Simulation summary

## Ba2GeSe4 (P21/m), Fe substituting for Ge, 1 in 4
ωB97X results
net spin moment of the cell: 4 μB
largest spin moment on one atom: 3.553 μB

## InGa3Al3N7 (R3m), neutral Al vacancy (site 1 of 3), 42-atom cell
SOGGA results
remark: doubtful: the moment doesn't fit the electron count, so bands are partly filled on this k-mesh
net spin moment of the cell: 2.84 μB
largest spin moment on one atom: 0.473 μB

## Zn2MnPN4 (#42), Si_P, substituted fraction x = 1/4
r2SCAN+rVV10 results
remark: doubtful
net spin moment of the cell: 0.312 μB
largest spin moment on one atom: 3.448 μB

## Al7NAs6 (#146), As_i (q = 0), supercell of 42 atoms
WC results
remark: doubtful
net spin moment of the cell: 0.079 μB
largest spin moment on one atom: 0.023 μB

## V2MnBr6 (#12), Vac_Br (q = 0) (next to 3 V), supercell of 27 atoms
r2SCAN+rVV10 results
remark: not the ground state
net spin moment of the cell: 34 μB
largest spin moment on one atom: 4.625 μB

## ordered Cd0.5Zn0.5Se0.75Te0.25 (#6), Tl_Cd (next to 4 Se), 12.5% Tl doping
r2SCAN+rVV10 results
net spin moment of the cell: 0.926 μB
largest spin moment on one atom: 0.177 μB

## LaYSiO5 (#7), In_Si (site 1 of 2), substituted fraction x = 1/4
r2SCAN results
net spin moment of the cell: 1 μB
largest spin moment on one atom: 0.566 μB

## gamma-tellurium dioxide, Br_O (next to 1 Te), substituted fraction x = 1/16
TASK results
net spin moment of the cell: 0.996 μB
largest spin moment on one atom: 0.442 μB

## stishovite (silica) (#136), Na_Si, 6.25% Na doping
LMBJ results
net spin moment of the cell: 3 μB
largest spin moment on one atom: 0.546 μB

## Ga2AlP3 (#6), V_Al (q = 0) (site 1 of 2), supercell of 24 atoms
PBEsol results
remark: doubtful
net spin moment of the cell: 0.000 μB
largest spin moment on one atom: 0.000 μB

## CaAl2Se4 (#66), Al_i (q = 0), supercell of 28 atoms
SCAN+rVV10 results
remark: doubtful
net spin moment of the cell: 0.499 μB
largest spin moment on one atom: 0.063 μB

## Ag2Cr2SiS6 (#12), P_S (3-fold site), substituted fraction x = 1/18
r2SCAN+rVV10 results
remark: not the ground state
net spin moment of the cell: 17 μB
largest spin moment on one atom: 2.845 μB

## Cs2ZnP2Se6 (#2), As_Se (site 1 of 6), substituted fraction x = 1/24
N12 results
net spin moment of the cell: 1.003 μB
largest spin moment on one atom: 0.220 μB

## NaHF2 (Pnnm), neutral F vacancy, 32-atom cell
PBEsol results
net spin moment of the cell: 1 μB
largest spin moment on one atom: 0.077 μB

## tetragonal strontium hafnate (#140), Lu_Hf, substituted fraction x = 1/6
r2SCAN+rVV10 results
net spin moment of the cell: 0.980 μB
largest spin moment on one atom: 0.200 μB

## C40 chromium disilicide (#180), Co_Si, substituted fraction x = 1/18
r2SCAN+SOC results
net spin moment of the cell: 4.993 μB
largest spin moment on one atom: 1.408 μB
largest orbital moment on one atom, in size: 0.068 μB

## MnAgZn (#129), Mn_Zn (q = 0), supercell of 24 atoms
HISS results
remark: doubtful
net spin moment of the cell: 33.73 μB

## tau-manganese aluminum, Fe_Al, substituted fraction x = 1/16
r2SCAN results
remark: doubtful
net spin moment of the cell: 46.17 μB

## Cs2LaLuS4 (#164), H_i (q = 0), supercell of 32 atoms
r2SCAN results
net spin moment of the cell: 1 μB
largest spin moment on one atom: 0.159 μB

## ZrS3 (P21/m), Co substituting for Zr, 1 in 8
rVV10 results
net spin moment of the cell: 1 μB
largest spin moment on one atom: 0.559 μB

## Pb3Mn3P2TeO14 (P321), Ge substituting for P, 1 in 4
r2SCAN results
remark: not the ground state
net spin moment of the cell: 29 μB
largest spin moment on one atom: 4.235 μB

## MgVO2 (#12), Vac_V (q = 0), supercell of 32 atoms
r2SCAN+D3(BJ)-ATM results
remark: doubtful: the moment doesn't fit the electron count, so bands are partly filled on this k-mesh
net spin moment of the cell: 2.623 μB
largest spin moment on one atom: 2.132 μB

## Cs3CdCl5 (#140), Li_Cd, substituted fraction x = 1/4
HLE16 results
net spin moment of the cell: 1 μB
largest spin moment on one atom: 0.116 μB

## tetragonal scheelite bismuth vanadate (#88), Ru_V, substituted fraction x = 1/4
vdW-DF results
remark: doubtful: the moment doesn't fit the electron count, so bands are partly filled on this k-mesh
net spin moment of the cell: 1.66 μB
largest spin moment on one atom: 0.981 μB